Formula; Space group; System; Theory; Orientationally averaged lattice thermal conductivity κ_lat with boundary scattering in 50 nm grains and one element's mass modified (ML potential, BTE, T = 300 K) [W m-1 K-1]
MnGa2O4; #227; temperature: 300, grain: 50, mass of: Ga, mass: 114.8; Boltzmann equation in PET-OMat, on a structure that the potential relaxed and DFT didn't, with Ga's mass set to 114.8; 4.54